Simulation summary

Al2 Ir1 (I4/mmm) was studied in r2SCAN, where its unit cell volume equals 84.90 Å³ and its number of formula units Z equals 2. Within r2SCAN, Cu2InGaO4 (P-3m1) is found to have a unit cell volume of 98.16 Å³ and a number of formula units Z of 1. Ge3 Ti4 V1 (I4/mcm) was studied in r2SCAN, where its unit cell volume equals 493.1 Å³ and its number of atoms in the cell equals 32. Ga2SbS (C2/m) was studied in HISS, where its unit cell volume equals 163.6 Å³ and its number of formula units Z equals 2. As1 Sb1 (R3m) was studied in PET-OMAD-S (machine-learned potential), where its unit cell volume (hexagonal axes, 6 atoms) equals 150.0 Å³ and its volume per atom equals 25.01 Å³. Hf4 Mn1 (I4/m) was studied in PBEsol, where its unit cell volume equals 189.9 Å³ and its number of atoms in the cell equals 10. cubic perovskite BiAlO3 (Pm-3m) was studied in MACE-MPA-0 (machine-learned potential), where its unit cell volume equals 55.16 Å³ and its number of formula units Z equals 1. Within r2SCAN, lithium peroxide (Li2O2) (P2_1/c) is found to have a unit cell volume (Z = 2) of 70.64 Å³. Within r2SCAN, Ce3 O10 Ra4 (I4/mmm) is found to have a unit cell volume (Z = 2) of 636.8 Å³. Ni2Cu7Sn3 (P3m1) was studied in SevenNet-0 (machine-learned potential), where its unit cell volume (12 atoms) equals 168.1 Å³. Cs1 O5 Sc3 (P-6m2) was studied in r2SCAN, where its unit cell volume (Z = 1) equals 126.5 Å³. Ge1 Ni2 Zr1 (P6_3/mmc) was studied in LDA, where its unit cell volume (Z = 2) equals 109.8 Å³ and its volume per atom equals 13.73 Å³. Within RPBE, Bi1 Sb1 Se2 Te1 (R3m) (remark: it relaxed far from the starting structure) is found to have a unit cell volume (hexagonal axes) of 577.4 Å³ and a number of formula units Z of 3. Al3 Pt2 (C2/m) was studied in PBEsol, where its unit cell volume (Z = 2) equals 158.7 Å³ and its volume per atom equals 15.87 Å³. B1 F5 Zn1 (C2/c) was studied in r2SCAN, where its unit cell volume equals 334.3 Å³, its number of atoms in the cell equals 28 and its volume per atom equals 11.94 Å³. Within PBEsol+U, Be2 Cd1 Te4 Zn1 (P3m1) is found to have a unit cell volume of 211.1 Å³ and a number of atoms in the cell of 8. Within PBEsol, Ag6 Mo10 O33 (P-1) (remark: it relaxed far from the starting structure) is found to have a unit cell volume of 670.3 Å³ and a number of atoms in the cell of 49. Within r2SCAN, Au1 Bi1 Gd2 O6 (P-1) is found to have a unit cell volume of 144.3 Å³, a number of formula units Z of 1 and a volume per atom of 14.43 Å³. Within r2SCAN+rVV10, As1 Ca1 Ge1 Ni2 (P4/nmm) is found to have a unit cell volume of 161.1 Å³ and a number of formula units Z of 2. Within r2SCAN, Pt4 Zr1 (Imma) is found to have a unit cell volume (20 atoms) of 327.0 Å³. Au2 Ge1 S3 (Imm2) was studied in PET-OMat-S (machine-learned potential), where its unit cell volume equals 271.5 Å³, its number of formula units Z equals 2 and its volume per atom equals 22.63 Å³. Within MACE-MPA-0 (machine-learned potential), Ca2InGaP2 (P4mm) is found to have a unit cell volume of 147.2 Å³ and a number of formula units Z of 1. Within r2SCAN, Ir1 Ru1 Sc2 Zn2 (Pm) is found to have a unit cell volume of 95.40 Å³ and a number of atoms in the cell of 6. Within HSE06, Be1 Se2 Zn1 (Cm) is found to have a unit cell volume (16 atoms) of 320.2 Å³. Within r2SCAN+D3(BJ), 3R-niobium diselenide is found to have a unit cell volume (hexagonal axes) of 198.1 Å³ and a number of atoms in the cell of 9. Within MEAM (force field), Cr3 Ni1 (Pm-3n) is found to have a unit cell volume (8 atoms) of 96.77 Å³. Within PBE0, Al1 C3 N1 Si3 (P3m1) is found to have a unit cell volume of 82.48 Å³ and a number of formula units Z of 1. Ge1 Ni6 O8 (Cmmm) was studied in r2SCAN+U+rVV10, where its unit cell volume (Z = 2) equals 284.7 Å³ and its volume per atom equals 9.490 Å³. Within AM05, Ge1 Pd1 Pt3 Si3 (Pm) is found to have a unit cell volume of 120.2 Å³ and a number of atoms in the cell of 8. Within PBEsol, Br6 Cd1 Rh1 Tl1 (P312) is found to have a unit cell volume (9 atoms) of 281.4 Å³ and a volume per atom of 31.27 Å³. Within r2SCAN, Al3 As2 In1 N2 (Cmm2) (remark: doubtful: it relaxed to a cell whose proportions differ from the given one's by over 8%) is found to have a unit cell volume of 269.8 Å³ and a number of atoms in the cell of 16. Co1 Fe1 (Cmme) was studied in PBEsol, where its unit cell volume equals 86.82 Å³ and its number of atoms in the cell equals 8.